First-principles data

RbPbCl$_{3}$ (Cmcm)
functional: r2SCAN+rVV10
conventional cell volume: 1188 Å³
number of formula units Z: 8

MgPb$_{3}$S$_{3}$Se (Pmmm)
functional: PET-MAD-S 1.6 (machine-learned potential)
conventional cell volume (8 atoms): 204.0 Å³
volume per atom: 25.50 Å³

Ta$_{3}$Pb$_{3}$Se$_{4}$S$_{2}$ (P321)
functional: PET-OMat-S (machine-learned potential)
conventional cell volume: 288.3 Å³
number of formula units Z: 1
volume per atom: 24.02 Å³

HfCuGe (I4/mmm)
functional: DFT (PBEsol)
conventional cell volume (12 atoms): 186.7 Å³

YSc$_{2}$In$_{2}$N$_{5}$ (R$\bar{3}$m)
functional: MACE-MPA-0 (machine-learned potential)
conventional cell volume (hexagonal axes): 381.7 Å³
number of formula units Z: 3
volume per atom: 12.72 Å³

Cs$_{4}$SnS$_{4}$ (P$\bar{4}$3m)
functional: DFT (PBE)
conventional cell volume (Z = 1): 361.3 Å³
volume per atom: 40.14 Å³

LiSb(BO$_{3}$)$_{2}$ (R$\bar{3}$)
functional: DFT (r2SCAN)
conventional cell volume (hexagonal axes): 287.4 Å³
number of atoms in the cell: 30

Pb$_{2}$ZrTiO$_{6}$ (P4mm)
functional: DFT (PBE)
conventional cell volume: 142.6 Å³
number of atoms in the cell: 10

CsCl-type CoSi (Pm-3m)
functional: HSEsol
conventional cell volume: 20.51 Å³
number of atoms in the cell: 2

Ti2N2S (P-3m1)
functional: r2SCAN+D3(BJ)
conventional cell volume (Z = 1): 59.69 Å³
volume per atom: 11.94 Å³

Zr$_{3}$Cu$_{2}$Au (P4mm)
functional: DFT (r2SCAN)
conventional cell volume: 109.7 Å³
number of atoms in the cell: 6

CsAu3S2 (C2)
functional: HSEsol
conventional cell volume: 857.3 Å³
number of atoms in the cell: 24